Task: estimate the r²SCAN result for the (112) surface of Fe8Co2Cu (C2/m).
Answer: surface energy γ 2.44 J/m^2